According to r2SCAN, Al<sub>4</sub>LiRu<sub>3</sub> (space group Im-3m, No. 229) has a net moment m per formula unit of 0.00 Bohr magnetons.
According to r2SCAN+rVV10, SSe<sub>5</sub>Zr<sub>2</sub> (space group Pm, No. 6) has a net magnetic moment of 0.00 μB/formula unit.
At the r2SCAN+rVV10 level, Rb3Mo7S14F3 (space group C2/m) shows a magnetic moment of 0.00 μB/formula unit.
According to vdW-DF-cx, BSe (space group C2/m, No. 12) has a total magnetic moment of 0.00 μB/formula unit.
At the PBE level, GdYO3 (space group P3m1) (remark: other calculations of this phase find no net moment) shows a magnetic moment of 7.0 μB per formula unit.
At the r2SCAN+rVV10 level, AgGa<sub>4</sub>P<sub>3</sub>Se<sub>2</sub> (space group C2, No. 5) shows a magnetic moment of 0.00 μB per formula unit.
At the r2SCAN level, OSZr (space group P2<sub>1</sub>3, No. 198) shows a magnetic moment of 0.00 μB per formula unit.
According to r2SCAN, LiNbS<sub>4</sub>Sr (space group I-4, No. 82) has a total spin moment of 0.00 μB per formula unit.
At the r2SCAN level, Al<sub>5</sub>CoTi (space group P4/mmm, No. 123) shows a magnetic moment of 0.00 μB/formula unit.
According to r2SCAN, CaGa<sub>2</sub>Te<sub>4</sub> (space group Cccm, No. 66) has a total magnetic moment of 0.00 μB per formula unit.
According to r2SCAN, Fe<sub>5</sub>SnU (space group Pnma, No. 62) has a net moment of 9.49 μB/formula unit.
According to r2SCAN+rVV10, Ga<sub>2</sub>MnP<sub>4</sub>Zn<sub>2</sub> (space group P222<sub>1</sub>, No. 17) has a total moment μ<sub>tot</sub> of 0.00 μB per formula unit.